DFT results

compound	space group	functional	result
cubic Ba4LaSn3O12	Im-3m	r2SCAN	formation energy relative to the convex hull 74 meV atom⁻¹; cohesive energy Ec 5.34 eV atom⁻¹; total DOS at the Fermi energy 0.46 per eV per atom; γ_bare 21.8 mJ/(mol K²); ρ_calc 6.60 g cm⁻³; ΔHf (incl. SOC) -2.541 eV atom⁻¹
tetragonal Fe5Ga2Al	I4/mmm	r2SCAN	formation energy relative to the convex hull 91 meV atom⁻¹; cohesive energy Ec 4.15 eV atom⁻¹; total DOS at the Fermi energy 0.56 per eV per atom; γ_bare 10.48 mJ/(mol K²); ρ_calc 7.35 g cm⁻³
rhombohedral SrCo6Ga12	R-3m	r2SCAN	formation energy relative to the convex hull 103 meV atom⁻¹; cohesive energy Ec 3.55 eV atom⁻¹; total DOS at the Fermi energy 0.49 per eV per atom; γ_bare 21.8 mJ/(mol K²); ρ_calc 7.34 g cm⁻³
Ta2Nb2Rh	I4/mmm	r2SCAN	formation energy relative to the convex hull 35 meV atom⁻¹; cohesive energy Ec 7.09 eV atom⁻¹; total DOS at the Fermi energy 0.61 per eV per atom; γ_bare 7.20 mJ/(mol K²); ρ_calc 12.64 g cm⁻³; ΔHf (incl. SOC) -0.255 eV atom⁻¹